r2SCAN+rVV10 gives Ag₂F(101̄0) deposited on SnO₂(101), coincidence cell 3 (remark: this method failed a lab check: work of separation) an interfacial work of separation of 1.59 J m-2.

r2SCAN+rVV10 predicts that Ti₅Te₄(110) deposited on Bi₂Se₃(0001) (remark: this method failed a lab check: work of separation) has an interfacial work of separation of 0.49 J m-2.

r2SCAN+rVV10 predicts that FeCo(110) deposited on BaZrO₃(100) (remark: this method failed a lab check: work of separation) has an interfacial work of separation of 1.71 J m-2.

r2SCAN+rVV10 predicts that Pbam Bi2Al4O9(010) on F-43m GaAs(110) has an interfacial work of separation of 0.45 J m-2, a shortest film–substrate distance of 1.92 Å and an interface dipole potential step ΔV of -1.27 eV.

r2SCAN+rVV10 gives Pb(111) on a N-terminated Ta₂N(112̄1) (ε-Fe2N structure) substrate an interfacial work of separation of 0.94 J m-2, a min(W_sep, 2γ_metal) of 0.93 J m-2, a contact angle (CA) of 0 ° and a vertical distance across the interface of 2.08 Å.

r2SCAN+rVV10 predicts that YNiSb(110) deposited on PbSe(110) has an interfacial work of separation of 2.00 J m-2 and a shortest film–substrate distance of 2.50 Å.

r2SCAN+rVV10 gives HfS₂(0001) deposited on ZrS₃(001) an interfacial work of separation of 0.267 J m-2, a shortest film–substrate distance of 3.42 Å and an interface dipole potential step ΔV of 0.0851 eV.

r2SCAN+rVV10 predicts that ZnGeP₂(110) deposited on cubic ZnS(110) has an interfacial work of separation of 1.55 J m-2, a shortest film–substrate distance of 2.29 Å and an interface dipole potential step ΔV of 0.156 eV.

r2SCAN+rVV10 gives TiRe(110) deposited on Lu(0001) an interfacial work of separation of 3.84 J m-2, a shortest film–substrate distance of 2.79 Å and a contact potential of 1.22 eV.

r2SCAN+rVV10 gives Cccm SrGa2Te4(010) on P63/mmc InGaO3(10-10) an interfacial work of separation of 0.57 J m-2, a shortest film–substrate distance of 2.51 Å and an interface dipole potential step ΔV of -0.42 eV.

r2SCAN+rVV10 gives P63/mmc InSe(0001) on Fd-3m Si(110), fit 3 an interfacial work of separation of 0.592 J m-2, a shortest film–substrate distance of 2.30 Å and an interface dipole potential step ΔV of 0.413 eV.

r2SCAN+rVV10 predicts that ZnP₂(001) deposited on NaHoS₂(101̄4) has an interfacial work of separation of 0.51 J m-2, a shortest film–substrate distance of 2.42 Å and an interface dipole potential step ΔV of 0.72 eV.

r2SCAN+rVV10 gives CoSn₂(110) deposited on AlGaN₂(010) [wurtzite (10-10)] (remark: this method failed a lab check: work of separation) an interfacial work of separation of 1.33 J m-2.

r2SCAN+rVV10 gives CuInSe₂(101) deposited on AgGaSe₂(101) an interfacial work of separation of 1.07 J m-2, a shortest cross-interface distance d_min of 2.42 Å and an interfacial dipole shift of -0.07 eV.

r2SCAN+rVV10 gives AgLaOS(001) deposited on Pb₂ZrTiO₆(110) [perovskite (100)] an interfacial work of separation of 1.27 J m-2 and a shortest film–substrate distance of 2.40 Å.

r2SCAN+rVV10 predicts that Pb(001) on SnO2(100) (rutile structure) (remark: this method failed a lab check: a work of adhesion's change between two substrates) has an interfacial work of separation of 0.71 J m-2, a min(W_sep, 2γ_metal) of 0.71 J m-2 and a contact angle (CA) of 58 °.

r2SCAN+rVV10 gives Tl(0001) on a B-terminated HfB₂(0001) (aluminium diboride structure) substrate an interfacial work of separation of 1.99 J m-2, a min(W_sep, 2γ_metal) of 0.94 J m-2, a contact angle (CA) of 0 ° and a vertical distance across the interface of 2.40 Å.

r2SCAN+rVV10 predicts that Re(0001) on a ZrO₂(001) (baddeleyite structure) substrate (remark: this method failed a lab check: a work of adhesion's change between two substrates) has an interfacial work of separation of 1.87 J m-2, a min(W_sep, 2γ_metal) of 1.87 J m-2 and a contact angle (CA) of 115 °.

r2SCAN+rVV10 predicts that CuAl₂(211) deposited on BiOF(001) (remark: this method failed a lab check: work of separation) has an interfacial work of separation of 1.14 J m-2.

r2SCAN+rVV10 predicts that CoSn₂(110) deposited on HfGe₂(010) has an interfacial work of separation of 2.16 J m-2, a shortest film–substrate distance of 2.49 Å and a contact potential of 0.64 eV.

r2SCAN+rVV10 predicts that CaSb₂O₆(101̄2) deposited on BaSe(100) has an interfacial work of separation of 0.770 J m-2, a shortest film–substrate distance of 2.50 Å and an interface dipole potential step ΔV of 0.824 eV.

r2SCAN+rVV10 gives P21/c Co2Al9(001) on Fm-3m HfN(100) an interfacial work of separation of 2.32 J m-2, a shortest film–substrate distance of 1.98 Å and a contact potential of 2.26 eV.

r2SCAN+rVV10 gives hexagonal BN(0001) deposited on GeS(100) an interfacial work of separation of 0.35 J m-2, a shortest film–substrate distance of 3.36 Å and an interface dipole potential step ΔV of -0.28 eV.

r2SCAN+rVV10 gives P42/mbc PdSe(110) on I-42d AgAlSe2(101) an interfacial work of separation of 0.203 J m-2, a shortest film–substrate distance of 2.43 Å and an interface dipole potential step ΔV of 0.0179 eV.